{"compound": "monoclinic In6Bi2SbTe2Se", "space_group": "#8", "method": "LDA", "remark": "doubtful: it includes the strain energy of another functional's geometry", "energy relative to the composition-weighted average of In6Sb3Te2Se and In6Bi3Te2Se in their C2/m forms [meV atom⁻¹]": -0.620}